ordered Cd₀.₂₅Zn₀.₇₅Se (C2, #5) / r²SCAN+rVV10 / modulus of rigidity (G): 25 GPa / E-modulus: 66 GPa
CaMnF₅ (C2/c, #15) / r²SCAN+U / modulus of rigidity (G): 25.8 GPa / E-modulus: 69.3 GPa / Poisson coefficient: 0.34 / calculated density: 3.11 g/cc / incompressibility K: 73.4 GPa / universal anisotropy index A^U: 5.8
CaPd₄In₃ (P4/mmm, #123) / r2SCAN / modulus of rigidity (G): 32.1 GPa / E-modulus: 87.5 GPa / Poisson coefficient: 0.36 / calculated density: 9.21 g/cc / incompressibility K: 106 GPa / universal anisotropy index A^U: 1.1
thiospinel CuTi2S4 (Fd-3m) / r2SCAN / modulus of rigidity (G): 40.8 GPa / E-modulus: 108 GPa / Poisson coefficient: 0.32 / calculated density: 3.84 g/cc / incompressibility K: 99.7 GPa / universal anisotropy index A^U: 0.11
Mg₅PtAg₄ (P4/mmm, #123) / r2SCAN / modulus of rigidity (G): 29.8 GPa / E-modulus: 79.4 GPa / Poisson coefficient: 0.33 / calculated density: 7.09 g/cc / incompressibility K: 77.9 GPa / universal anisotropy index A^U: 4.3
CaAu₄ZnGa₂ (R3̄m, #166) / r2SCAN / modulus of rigidity (G): 14.6 GPa / E-modulus: 41.1 GPa / Poisson coefficient: 0.41 / calculated density: 11.3 g/cc / incompressibility K: 71.8 GPa / universal anisotropy index A^U: 3.6
RbBaNbS4 (P21/m) / r²SCAN+rVV10 / modulus of rigidity (G): 8.1 GPa / E-modulus: 21.3 GPa / Poisson coefficient: 0.31 / calculated density: 3.43 g/cc / incompressibility K: 17.5 GPa / universal anisotropy index A^U: 2.5
EuNiF5 (C2/c) / r²SCAN+U / modulus of rigidity (G): 33.8 GPa / E-modulus: 89.0 GPa / Poisson coefficient: 0.31 / calculated density: 4.91 g/cc / incompressibility K: 79.6 GPa / universal anisotropy index A^U: 4.1
C₈H₂₀Cl₄N₂Pb (P2₁/c, #14) / r²SCAN+rVV10 / modulus of rigidity (G): 6.1 GPa / E-modulus: 16.2 GPa / Poisson coefficient: 0.33 / calculated density: 2.17 g/cc / incompressibility K: 15.6 GPa / universal anisotropy index A^U: 0.95
VAsO₄ (P2₁/c, #14) / r2SCAN / modulus of rigidity (G): 38.3 GPa / E-modulus: 101 GPa / Poisson coefficient: 0.32 / calculated density: 4.53 g/cc / incompressibility K: 83.2 GPa / universal anisotropy index A^U: 3.3
Li₄Si₂H (Cmmm, #65) / r2SCAN / modulus of rigidity (G): 43.1 GPa / E-modulus: 96.9 GPa / Poisson coefficient: 0.12 / calculated density: 1.55 g/cc / incompressibility K: 41.4 GPa / universal anisotropy index A^U: 0.35
GeAsTe (Pnna, #52) / r²SCAN+rVV10 / modulus of rigidity (G): 12.9 GPa / E-modulus: 32.3 GPa / Poisson coefficient: 0.25 / calculated density: 5.17 g/cc / incompressibility K: 16.0 GPa / universal anisotropy index A^U: 5.0
Na2AuSb (Cmcm) / r²SCAN+rVV10 / modulus of rigidity (G): 16.3 GPa / E-modulus: 41.4 GPa / Poisson coefficient: 0.27 / calculated density: 6.03 g/cc / incompressibility K: 29.6 GPa / universal anisotropy index A^U: 1.5
Sr₄Bi₂O (I4/mmm, #139) / r²SCAN+rVV10 / modulus of rigidity (G): 29.5 GPa / E-modulus: 72.2 GPa / Poisson coefficient: 0.22 / calculated density: 5.97 g/cc / incompressibility K: 43.3 GPa / universal anisotropy index A^U: 0.14
Y₃Ir₄Pb₂ (I4/mmm, #139) / r2SCAN / modulus of rigidity (G): 13 GPa / E-modulus: 37 GPa
Zn₄Ta₂O₉ (P3̄c1, #165) / r2SCAN / modulus of rigidity (G): 57.1 GPa / E-modulus: 155 GPa / Poisson coefficient: 0.35 / calculated density: 7.77 g/cc / incompressibility K: 177 GPa / universal anisotropy index A^U: 0.88
In₃Te (P4/mmm, #123) / r²SCAN+rVV10 / modulus of rigidity (G): 12.9 GPa / E-modulus: 34.4 GPa / Poisson coefficient: 0.33 / calculated density: 7.01 g/cc / incompressibility K: 34.3 GPa / universal anisotropy index A^U: 0.27
Rh₂CuAl₈ (C2/m, #12) / r2SCAN / modulus of rigidity (G): 47.0 GPa / E-modulus: 126 GPa / Poisson coefficient: 0.34 / calculated density: 4.91 g/cc / incompressibility K: 130 GPa / universal anisotropy index A^U: 1.3
C₆H₁₂O (Pc, #7) / r²SCAN+rVV10 / modulus of rigidity (G): 6.7 GPa / E-modulus: 16.9 GPa / Poisson coefficient: 0.25 / calculated density: 1.18 g/cc / incompressibility K: 11.1 GPa / universal anisotropy index A^U: 0.63
AgRuSbO₆ (C2/c, #15) / r2SCAN / modulus of rigidity (G): 41.0 GPa / E-modulus: 108 GPa / Poisson coefficient: 0.32 / calculated density: 6.32 g/cc / incompressibility K: 81.8 GPa / universal anisotropy index A^U: 2.0
BaMgZn (P6̄2m, #189) / r2SCAN / modulus of rigidity (G): 9.7 GPa / E-modulus: 25.8 GPa / Poisson coefficient: 0.33 / calculated density: 4.06 g/cc / incompressibility K: 24.3 GPa / universal anisotropy index A^U: 1.8
Tl₃AsS₃ (R3m, #160) / r²SCAN+rVV10 / modulus of rigidity (G): 9.7 GPa / E-modulus: 25.9 GPa / Poisson coefficient: 0.33 / calculated density: 7.04 g/cc / incompressibility K: 25.9 GPa / universal anisotropy index A^U: 0.17 [experimental value: density = 7.18 g/cm³ (ellisite, calculated from X-ray cell)]
Sr5Nb14O28 (P-6) / r2SCAN / modulus of rigidity (G): 52 GPa / E-modulus: 134 GPa
delafossite CuAlO₂ (R3̄m, #166) / r2SCAN / modulus of rigidity (G): 89 GPa / E-modulus: 230 GPa